Simulation summary

Sc₄S₃O₃ (space group C2) by DFT (r2SCAN) => lowest optical phonon frequency at Γ (imaginary shown as negative) 43.03 cm^-1
SrAgP(10-12) deposited on TiO₂(101) (P4₂/mnm) by r2SCAN+rVV10 => work of separation W_sep 1.25 J/m², shortest film–substrate distance 2.29 angstrom, interfacial dipole -0.980 eV
thallium nickel selenide (TlNi₂Se₂) (space group I4/mmm) by DFT (r2SCAN) => real part ε1 of the complex permittivity for 633 nm light 4.1, Im(ε) at 633 nm 7.6
BaZnP₂O₇ (space group P-1) by PBE0 => ε(0) 9.0
calcium iron plutonium oxide (CaFePuO₆) (space group P-31c) by r2SCAN+U => electric field gradient Vzz at O 4.54 ×10²¹ V/m², (Vxx − Vyy)/Vzz at the O site 0.90, magnitude of e²qQ/h at the O site 2.81 MHz, max. NQR freq. (O) 0.755 MHz
MgB₂GeO₆ (space group R-3), +3% biaxial strain in the (11-20) plane by DFT (r2SCAN) => cell volume per atom 9.1 Å^3/atom
rubidium palladium zirconium sulfide (Rb₂Pd₃ZrS₆) (space group Fmmm) by DFT (r2SCAN) => E_form -1.18 eV per atom
KNa₂P₃O₉ (space group P-1), N replacing O (N_O), site 2i at 0.15 0.87 0.35 by r2SCAN with HSE06 band edges => unpaired electron number in the q = 0 state 1, unpaired electron number in the q = -1 state 0.00
Zr2RhHg (space group P4/mmm) by MN12-SX => D(E) averaged from about 0.2 eV below to about 0.2 eV above EF 0.823 states/eV per atom
ordered Cd₀.₄Zn₀.₆S₀.₆Se₀.₄ (space group Imm2) by DFT (r2SCAN) => computed energy gap 1.62 eV
Ag-Ga compound Ag₅Ga₃ (space group P-4m2) by DFT (r2SCAN) => hyperbolic bandwidth 0.00 eV, mean interband ε″ (800–2500 nm) 59
hafnium manganese boride (Hf₂MnB₂) (space group P4/mbm) by DFT (r2SCAN) => cell volume per atom 12.3 Å^3/atom